DFT results

| compound | space group | functional | result |
|---|---|---|---|
| cadmium zinc tin oxide CdZnSn2O6 | #146 | GGA-PBEsol | cell volume V (hexagonal axes, 30 atoms) 366.1 Å³; volume per atom 12.20 Å³ |
| thallium indium phosphide TlInP2 | #160 | SevenNet-l3i5 (machine-learned potential) | cell volume V (hexagonal axes, Z = 3) 326.0 Å³ |
| Fe3CuPtNi7 intermetallic | #47 | SevenNet-0 (machine-learned potential) | cell volume V 138.7 Å³; number of atoms in the cell 12 |
| Cs7MgTe5F23 | #2 | r2SCAN+rVV10 | cell volume V 734.4 Å³; number of atoms in the cell 36 |
| BiSbTe3 | P2/m | PBE+D3(BJ) | cell volume V 330.7 Å³; number of formula units Z 2 |
| copper nickel vanadium oxide CuNi3V4O14 | #1 | r2SCAN meta-GGA | cell volume V (Z = 1) 288.0 Å³ |
| tin silicide Sn3Si | #115 | GGA-PBEsol | cell volume V 122.9 Å³; number of formula units Z 1 |
| SnSi2Ge3 | #8 | RPBE | cell volume V (12 atoms) 303.1 Å³ |
| chalcopyrite manganese germanium diphosphide | - | r2SCAN+rVV10 | cell volume V 325.8 Å³; number of atoms in the cell 16 |
| niobium vanadium oxide NbVO5 | #31 | HSE06+D3 | cell volume V 181.0 Å³; number of formula units Z 2 |
| SmPd2As2 | I4/mmm | r2SCAN meta-GGA | cell volume V (10 atoms) 187.8 Å³ |
| Mg3CdS3Se | #8 | PET-OMAD-S (machine-learned potential) | cell volume V 382.9 Å³; number of formula units Z 2 |
| LaTi(BO3)2 | #2 | r2SCAN+U | cell volume V 115.2 Å³; number of atoms in the cell 10; volume per atom 11.52 Å³ |
| strontium lanthanum zirconium oxide SrLa2ZrO6 | #146 | r2SCAN meta-GGA | cell volume V (hexagonal axes, 30 atoms) 480.6 Å³; volume per atom 16.02 Å³ |
| silver zinc gallium telluride AgZnGaTe3 | #1 | GGA-PBEsol | cell volume V 175.3 Å³; number of formula units Z 1 |
| calcium tin bromide Ca3SnBr8 | #166 | r2SCAN+rVV10 | cell volume V (hexagonal axes) 1176 Å³; number of formula units Z 3; volume per atom 32.68 Å³ |
| Mg17Ni8Al8SiO17 | P4/mmm | r2SCAN meta-GGA | cell volume V (Z = 1) 519.7 Å³; volume per atom 10.19 Å³ |
| barium calcium sulfide Ba2CaS3 | #164 | HSE06 hybrid DFT | cell volume V (Z = 1) 176.6 Å³ |
| manganese indium aluminum sulfide MnInAlS4 | #160 | r2SCAN+rVV10 | cell volume V (hexagonal axes, Z = 3) 459.7 Å³ |
| zirconium titanium selenide ZrTi2Se6 | #148 | r2SCAN+D3(BJ) | cell volume V (hexagonal axes, Z = 3) 623.1 Å³ |
| Ru2CuNi | Pmm2 | GGA-PBEsol | cell volume V 48.98 Å³; number of formula units Z 1; volume per atom 12.25 Å³ |
| Nb3Pd intermetallic | #223 | PET-OMat-S (machine-learned potential) | cell volume V (Z = 2) 140.7 Å³; volume per atom 17.59 Å³ |
| Al3CrO6 | P321 | r2SCAN+U | cell volume V (40 atoms) 351.6 Å³ |
| CH | #164 | DFT-LDA | cell volume V 24.33 Å³; number of formula units Z 2; volume per atom 6.082 Å³ |
| Ba3Ca3GaBiO2 | #115 | SevenNet-0 (machine-learned potential) | cell volume V 282.5 Å³; number of formula units Z 1 |
| Li2SiF6 | P321 | r2SCAN meta-GGA | cell volume V 260.0 Å³; number of atoms in the cell 27 |
| Mg2InPN4 | Pmn21 | HSE06+D3 | cell volume V 184.3 Å³; number of atoms in the cell 16 |
| ε-FeSi | P213 | r2SCAN meta-GGA | cell volume V (Z = 4) 85.45 Å³ |
| lithium zirconium rhodium silicide LiZrRhSi | #216 | PET-MAD-S 1.6 (machine-learned potential) | cell volume V 234.8 Å³; number of atoms in the cell 16; volume per atom 14.67 Å³ |
| Ti3SSe3Te2 | #156 | HSE06+D3(BJ) | cell volume V 192.3 Å³; number of atoms in the cell 9; volume per atom 21.37 Å³ |
| perovskite KVF3 | Pm-3m | r2SCAN meta-GGA | cell volume V (Z = 1) 70.20 Å³ |
| rock-salt niobium monocarbide | #225 | DFT-LDA | cell volume V (Z = 4) 86.92 Å³; volume per atom 10.86 Å³ |